Ca3Cu2Zn2P4 in P-3m1, no. 164; DFT-r2SCAN; volume of the unit cell: 204.8 Å³; number of atoms in the cell: 11; volume per atom: 18.62 Å³
CuAg7P4 in P-43m, no. 215; PET-MAD-S 1.6 (machine-learned potential); conventional cell volume: 215.6 Å³; number of atoms in the cell: 12; volume per atom: 17.96 Å³
Ca2MoCu in Pmma, no. 51; DFT-r2SCAN; cell volume: 2158 Å³; number of formula units Z: 20
La4AgAl in P4/mmm, no. 123; DFT-HSE06; unit cell volume: 189.9 Å³; number of formula units Z: 1
cubic ZnS; DFT (LDA); conventional cell volume: 148.4 Å³; number of atoms in the cell: 8; volume per atom: 18.54 Å³
P3O2Cl2F9 in P1; r2SCAN+D4; unit cell volume (Z = 1): 265.3 Å³; volume per atom: 16.58 Å³
MgCd3Te4 in Amm2, no. 38; vdW-DF2; unit cell volume: 615.3 Å³; number of atoms in the cell: 16
La3P2Se in C2/m; SevenNet-0 (machine-learned potential); volume of the conventional unit cell: 337.7 Å³; number of formula units Z: 2
Mo4CuPt3 in Amm2, no. 38; PET-OMat-S (machine-learned potential); volume of the conventional unit cell (16 atoms): 240.4 Å³; volume per atom: 15.02 Å³
Sc2Ge2O7 in P21/c, no. 14; SevenNet-0 (machine-learned potential); unit-cell volume: 279.9 Å³; number of formula units Z: 2
CuSnAs2 in I-42d; SevenNet-0 (machine-learned potential); conventional cell volume (Z = 4): 400.5 Å³
Mg2Zn2SeTe3 in Pm, no. 6; PET-OMAD-S (machine-learned potential); volume of the unit cell: 231.6 Å³; number of atoms in the cell: 8; volume per atom: 28.95 Å³